First-principles data

Formula  Symmetry  Method  Remark  Result
SnNiLi2O4  P4122  r2SCAN+U  -  magnetic moment 0.00 μB per formula unit
NiPtCoMn  P-1  DFT-HSE06  another spin order may be lower  total spin moment 7.51 μB/formula unit
VRuPt2  P4/mmm  DFT-r2SCAN  -  total magnetic moment per formula unit 0.42 μB
Co2SrRaO6  Amm2  r2SCAN+U  -  magnetic moment 0.00 μB/formula unit
In2BeMg5Li2Te10  P1  r2SCAN+rVV10  -  net moment m per formula unit 0.00 Bohr magnetons
PtCe  Cmcm  DFT-HSE06  -  net magnetic moment 1.1 μB/formula unit
VNbO4  C2/m  r2SCAN+U  -  magnetic moment per formula unit 0.00 μB
Zn3Ba5  I4/mcm  DFT-PBEsol  -  net moment m per formula unit 0.00 Bohr magnetons
Y4BS3  Pm-3m  DFT-PBEsol  -  magnetic moment 0.00 μB/formula unit
AlZn2CuS4  I-42m  B3LYP  -  net moment m per formula unit 0.00 Bohr magnetons
FrSb3F10  C2/m  DFT-r2SCAN  -  magnetic moment 0.00 μB per formula unit
Ir6CrZr  P4/mmm  DFT-PBEsol  another spin order may be lower  magnetic moment 0.59 μB per formula unit
PuSrO2Cl  P21/m  DFT-r2SCAN  -  total magnetic moment 5.0 μB per formula unit
LaCuGa2  Cmmm  DFT-r2SCAN  -  net moment 0.00 μB/formula unit
Co4Na3KF12  Pm  PBE+U  -  net moment 0.00 μB/formula unit
VTe2  C2/m  r2SCAN+rVV10  the magnetic order is undecided  net moment m per formula unit 1.30 Bohr magnetons